Computed values

- tetragonal ZrSnO4 (I-4m2), T/K = 600: DFT-r2SCAN lattice thermal conductivity (a) 10 W/(m K), lattice thermal conductivity (b) 10 W/(m K), lattice thermal conductivity (c) 5.7 W/(m K)
- Si2GeC3 (Cm): mTASK calculated band gap 2.28 eV
- tetragonal K2O (P42/mnm): PET-MAD-S 1.6 (machine-learned potential) lowest optical phonon at the zone centre (negative if imaginary) -49.50 cm⁻¹
- C14H10Cl2Cu2N4 (P21/c): r2SCAN+rVV10 formation energy -0.01 eV/atom
- triclinic C18H12MnNO7 (P-1): r2SCAN+rVV10 energy above hull 301 meV/atom, cohesive energy 5.31 eV/atom, density 1.63 g/cm³
- tetragonal Ba4SnBi4 (P42/nmc): r2SCAN+rVV10 mean Bader basin volume (Ba) 32.1 Å³, mean Bader basin volume (Sn) 27.2 Å³, mean Bader basin volume (Bi) 57.6 Å³
- orthorhombic TiPd2Pt3 (Cmmm): DFT-r2SCAN states at the Fermi level 0.65 per eV per atom
- ytterbium (110) [Fm-3m] on barium oxide (100) [Fm-3m], fit 2: r2SCAN+rVV10 with HSE06 band edges (remark: this method failed a lab check: a barrier's change between two metals on one substrate) electron barrier -0.0119 eV, hole barrier 3.24 eV
- half-Heusler NbCoGe: DFT-r2SCAN electrons per atom (filled shells, Nb 4d) 4.2, band centre from the valence band top (filled shells, Nb 4d) -2.09 eV, electrons per atom (filled shells, Co 3d) 7.9, band centre from the valence band top (filled shells, Co 3d) -1.58 eV, electrons per atom (filled shells, Ge 4s) 1.3, band centre from the valence band top (filled shells, Ge 4s) -8.84 eV
- cubic Ca3Fe4Si4 (I-43m): DFT-r2SCAN largest spin moment within a sphere 2.46 μB, best other order less best altermagnet -46 meV per magnetic atom
- monoclinic C10Cl8 (P21/c), chlorine-site vacancy, Wyck. 4e, frac. coords [0.25, 0.57, 0.26]: r2SCAN+rVV10 with HSE06 band edges transition level above valence band (0/-1) 2.23 eV, transition level below conduction band (0/-1) 0.69 eV
- B20 CrSi: PBE0 lattice constant a 4.654 Å; vs experiment: a = 4.62 Å (B20 (FeSi type))